Simulation summary

Mn1 Sc2 Ta1 in Imm2 by r2SCAN meta-GGA → unit-cell volume 147.8 Å³, number of atoms in the cell 8
Cd4 I3 P2 in Pbca by OFR2 → unit-cell volume (Z = 8) 2056 Å³
Fe1 Ir2 Li1 in P4/mmm by r2SCAN meta-GGA → unit-cell volume 50.24 Å³, number of formula units Z 1, volume per atom 12.56 Å³
InGaV2O6 in Cm by r²SCAN+U → unit-cell volume 912.0 Å³, number of atoms in the cell 80
In1 Mn1 V1 in I4mm by r2SCAN meta-GGA → unit-cell volume (6 atoms) 87.71 Å³
Pt3 Si1 Y2 in P-1 by r2SCAN meta-GGA → unit-cell volume (12 atoms) 230.8 Å³
Ru3 Si2 W1 in P4/mmm by r2SCAN meta-GGA → unit-cell volume (6 atoms) 78.50 Å³
potassium hexafluoroiridate(V) (KIrF6) in R-3m by SevenNet-0 (machine-learned potential) → unit-cell volume (hexagonal axes) 386.8 Å³, number of formula units Z 3
L12 Pt3Zn by r2SCAN meta-GGA → unit-cell volume 59.12 Å³, number of atoms in the cell 4
Bi2 Mg6 N1 in Fm-3m by MACE-MPA-0 (machine-learned potential) → unit-cell volume (Z = 4) 750.3 Å³, volume per atom 20.84 Å³
CaLaAgTe3 in Cmcm by MACE-MPA-0 (machine-learned potential) → unit-cell volume (24 atoms) 768.4 Å³
Ti2CN in R-3m by DFT (PBEsol) → unit-cell volume (hexagonal axes) 115.0 Å³, number of atoms in the cell 12
Bi1 Cu4 Sn1 in F-43m by WC → unit-cell volume (Z = 4) 386.0 Å³, volume per atom 16.08 Å³
Au1 Mn2 Ti3 in P4/mmm by r2SCAN meta-GGA → unit-cell volume 92.40 Å³, number of formula units Z 1, volume per atom 15.40 Å³
Co1 Pd5 in Cmmm by MEAM (force field) → unit-cell volume 167.5 Å³, number of formula units Z 2
NaCl-type strontium sulfide by DFT-LDA → unit-cell volume 205.7 Å³, number of formula units Z 4
O6 Pb2 Sc1 Ta1 in Amm2 by AM05 → unit-cell volume (20 atoms) 272.5 Å³
CuFeSc2O5 in Pna21 by r²SCAN+U → unit-cell volume (Z = 4) 412.9 Å³
K1 Rh2 Te2 in I4/mmm by r2SCAN meta-GGA → unit-cell volume 252.1 Å³, number of formula units Z 2
BaPd2As2 in P4/mmm by rSCAN → unit-cell volume (Z = 1) 111.9 Å³
Na2 Se3 Ti1 in C2/m by r2SCAN meta-GGA → unit-cell volume (Z = 4) 539.0 Å³
Y3Fe2Si3 in Cmcm by r2SCAN meta-GGA → unit-cell volume 604.2 Å³, number of formula units Z 4
Hf1 Se8 Ta1 Ti1 Zr1 in P2/m by r²SCAN+D3(BJ)+SOC → unit-cell volume (12 atoms) 283.7 Å³
Al4 B2 Ga1 In1 P8 in Pm by GFN1-xTB (tight binding) → unit-cell volume 313.2 Å³, number of formula units Z 1
Ba2 Ge1 O6 Zr1 in Fm-3m by HSE06 hybrid DFT → unit-cell volume 524.4 Å³, number of atoms in the cell 40, volume per atom 13.11 Å³
ordered Hg0.5Zn0.5S in R3m by DFT-LDA → unit-cell volume (hexagonal axes) 256.9 Å³, number of atoms in the cell 12
Br6 Pt1 Ra1 in R-3m by mBEEF → unit-cell volume (hexagonal axes) 824.3 Å³, number of formula units Z 3, volume per atom 34.35 Å³
Fe2 O10 Se3 in P-1 by r²SCAN+U → unit-cell volume 420.3 Å³, number of formula units Z 2
Al6 Nb1 Ti1 in C2/m by DFT (PBEsol) → unit-cell volume 250.4 Å³, number of atoms in the cell 16
Bi2 Dy1 Rb3 S6 in C2/m by r²SCAN+rVV10 → unit-cell volume 668.4 Å³, number of formula units Z 2
ordered In0.625Al0.375P0.5Sb0.5 in R3m by r²SCAN+D4 → unit-cell volume (hexagonal axes) 1337 Å³, number of atoms in the cell 48
Co1 Fe1 in Amm2 by MACE-MPA-0 (machine-learned potential) → unit-cell volume (Z = 6) 139.4 Å³